With DFT (r2SCAN), we obtain for CuAl2O4 spinel (uniaxial strain ∥ [001]: -0.5%) a net magnetic moment μ of 0.1 μB per atom.
Calculations on NiPdCl6 (space group P-31c, no. 163) with r2SCAN+U+rVV10 yield a net magnetic moment μ of 0.0 μB per atom.
Calculations on Li7Zr16N24 (space group Pmmm, no. 47) with DFT (r2SCAN) yield a net magnetic moment μ of 0.0 μB per atom.
With DFT (r2SCAN), we obtain for ScTiAg (space group P4/nmm, no. 129) a net magnetic moment μ of 0.0 μB per atom.
With r2SCAN+U+rVV10, we obtain for CsNaVCl6 (space group C2) a net magnetic moment μ of 0.1 μB per atom.
Calculations on Ba2ScO4 (space group I4/mmm, no. 139) with DFT (r2SCAN) (remark: the magnetic order is undecided) yield a net magnetic moment μ of 0.1 μB per atom.
Calculations on Nb6FeCo (space group Pm-3, no. 200) with DFT (r2SCAN) yield a net magnetic moment μ of 0.0 μB per atom.
With DFT (PBEsol), we obtain for LiNdSe2 (space group R-3m, no. 166) a net magnetic moment μ of 0.8 μB per atom.
With DFT (r2SCAN), we obtain for Ti2FeNiIr2Ga2 (space group P-4m2, no. 115) a net magnetic moment μ of 0.0 μB per atom.
With DFT (r2SCAN), we obtain for D019 Fe3Ga (space group P63/mmc) (spins up-up-down) a net magnetic moment μ of 0.6 μB per atom.
With DFT (r2SCAN), we obtain for Co3RuIr3 (space group P63/m, no. 176) a net magnetic moment μ of 0.0 μB per atom.
Calculations on MnPd2In (space group Fm-3m, no. 225) ((001)-plane biaxial strain: +0.75%) with LAK yield a net magnetic moment μ of 1.1 μB per atom.
Calculations on LiCu7Mo3O16(ClO4) (space group Pm, no. 6) with r2SCANh (remark: the magnetic order is undecided) yield a net magnetic moment μ of 0.0 μB per atom.
With DFT (r2SCAN), we obtain for Y4Co3Ga16 (space group P4/mmm) a net magnetic moment μ of 0.0 μB per atom.
With DFT (r2SCAN), we obtain for Ti2Fe2CoPtAl2 (space group P-4m2) a net magnetic moment μ of 0.0 μB per atom.
With DFT (PBEsol), we obtain for V3Ru2Fe2 (space group C2/m) (spins parallel) a net magnetic moment μ of 0.3 μB per atom.
Calculations on Cu2HgO4 (space group I41/a) with r2SCAN+U+rVV10 yield a net magnetic moment μ of 0.0 μB per atom.
Calculations on Nb2Co8NiGa (space group P3m1, no. 156) with DFT (PBEsol) yield a net magnetic moment μ of 0.3 μB per atom.
Calculations on V2MnSi6 (space group C222, no. 21) with DFT (r2SCAN) yield a net magnetic moment μ of 0.1 μB per atom.
With DFT (r2SCAN), we obtain for Cr2MnNi9 (space group P4/mmm, no. 123) a net magnetic moment μ of 1.1 μB per atom.
With DFT (r2SCAN), we obtain for Rb6AmO6 (space group R-3, no. 148) a net magnetic moment μ of 0.2 μB per atom.
Calculations on BaCrPO6 (space group P312, no. 149) (lattice fixed to that of BaMoPO6) with DFT (r2SCAN) yield a net magnetic moment μ of 0.1 μB per atom.
With DFT (r2SCAN), we obtain for LaRhGe2 (space group Cmcm, no. 63) a net magnetic moment μ of 0.0 μB per atom.
Calculations on Ag2GaCrO4 (space group P-3m1, no. 164) with r2SCAN+U yield a net magnetic moment μ of 0.0 μB per atom.